DFT results

WGe2 on top of Si(111) was studied in r²SCAN, where its interface energy equals 1.00 J/m².
Within r²SCAN, InBi on top of H-terminated diamond(110) is found to have an interface energy of -0.43 J/m².
Within r²SCAN, FeB4 on top of Ga2AsP(001) is found to have an interface energy of 1.90 J/m².
V3B2 on top of AlGaN2(0001) was studied in r²SCAN, where its interface energy equals 1.63 J/m².
Within r²SCAN, Ca5Ag3 on top of Ge(001) is found to have an interface energy of -0.71 J/m².
Mo3Ga on top of ZnO(10-10) was studied in r²SCAN, where its interface energy equals 1.77 J/m².
Within r²SCAN, Pt3Ga on top of AlGaN2(0001) is found to have an interface energy of 0.73 J/m².
Within r²SCAN, CoAs on 4H-SiC(0001) is found to have an interface energy of 1.39 J/m².
MoSi2 on top of Si(001), with segregated S was studied in r²SCAN, where its interface energy equals 1.57 J/m².
Ru2Si on top of H-terminated diamond(111) was studied in r²SCAN, where its interface energy equals 0.65 J/m².
Within r²SCAN, HfAl3 on 6H-SiC(0001) is found to have an interface energy of 1.80 J/m².
NiBi2 on top of H-terminated diamond(001) was studied in r²SCAN, where its interface energy equals 0.65 J/m².
Y3Si5 on Si(111), with segregated O was studied in r²SCAN, where its interface energy equals -1.49 J/m².
Within r²SCAN, CoSi2 on AlGaAs2(110) is found to have an interface energy of 1.44 J/m².
Mo2B on GaN(10-10) was studied in r²SCAN, where its interface energy equals 2.11 J/m².
Within r²SCAN, Lu on BP(110) is found to have an interface energy of -1.80 J/m².
Within r²SCAN, WIr on InGaAs2(001) is found to have an interface energy of 1.39 J/m².
YAs on top of BeTe(001) was studied in r²SCAN, where its interface energy equals 0.350 J/m².
YRh on top of diamond(001) was studied in r²SCAN, where its interface energy equals 2.82 J/m².
ScB12 on top of ZnS(001) was studied in r²SCAN, where its interface energy equals 1.33 J/m².
Ni3Si on top of Si(110), with segregated Y was studied in r²SCAN, where its interface energy equals 0.14 J/m².
ZrCr2 on GaAs(110) was studied in r²SCAN, where its interface energy equals -0.02 J/m².
Sc3RuC4 on top of AlGaN2(0001) was studied in r²SCAN, where its interface energy equals -0.04 J/m².
Pd on c-BN(001) was studied in r²SCAN, where its interface energy equals 3.84 J/m².
Pt2Ga3 on Ge(110) was studied in r²SCAN, where its interface energy equals 0.79 J/m².
Within r²SCAN, Cu on top of BAs(110) is found to have an interface energy of 1.46 J/m².
Within r²SCAN, Ca5Si3 on top of Si(111), with segregated Ga is found to have an interface energy of 0.34 J/m².
Within r²SCAN, LaPb3 on top of Si(001) is found to have an interface energy of 0.68 J/m².
Within r²SCAN, Zn on top of AlGaSb2(110) is found to have an interface energy of 0.679 J/m².
PdSn3 on F-terminated diamond(111) was studied in r²SCAN, where its interface energy equals -5.09 J/m².
Dy on top of InAlP2(110) was studied in r²SCAN, where its interface energy equals -3.82 J/m².
Within r²SCAN, NbGa3 on top of 4H-SiC(0001) is found to have an interface energy of 1.53 J/m².